Computed values

r²SCAN+U+rVV10 predicts that monoclinic FeBr₂·4H₂O (P2₁/c) has a phonon entropy S_ph(50 K) of 38 J/(mol K), a phonon entropy S_ph(100 K) of 99 J/(mol K), a phonon entropy S_ph(200 K) of 204 J/(mol K), a phonon entropy S_ph(298 K) of 285 J/(mol K), a phonon entropy S_ph(600 K) of 459 J/(mol K) and a phonon entropy S_ph(1000 K) of 604 J/(mol K). r²SCAN+rVV10 gives orthorhombic RbNaN₂H₄ (Pnma) a phonon entropy S_ph(50 K) of 19.2 J/(mol K), a phonon entropy S_ph(100 K) of 53.6 J/(mol K), a phonon entropy S_ph(200 K) of 113.6 J/(mol K), a phonon entropy S_ph(298 K) of 160.0 J/(mol K), a phonon entropy S_ph(600 K) of 256.0 J/(mol K) and a phonon entropy S_ph(1000 K) of 335.2 J/(mol K). r2SCAN meta-GGA gives orthorhombic Al₃LaCaO₇ (Cmm2) a phonon entropy S_ph(50 K) of 14 J/(mol K), a phonon entropy S_ph(100 K) of 53 J/(mol K), a phonon entropy S_ph(200 K) of 139 J/(mol K), a phonon entropy S_ph(298 K) of 215 J/(mol K), a phonon entropy S_ph(600 K) of 385 J/(mol K) and a phonon entropy S_ph(1000 K) of 528 J/(mol K). r2SCAN meta-GGA predicts that BaSrAg2S2F2 (P4mm) has a phonon entropy S_ph(50 K) of 45.6 J/(mol K), a phonon entropy S_ph(100 K) of 116.0 J/(mol K), a phonon entropy S_ph(200 K) of 224.8 J/(mol K), a phonon entropy S_ph(298 K) of 297.6 J/(mol K), a phonon entropy S_ph(600 K) of 432.8 J/(mol K) and a phonon entropy S_ph(1000 K) of 533.6 J/(mol K).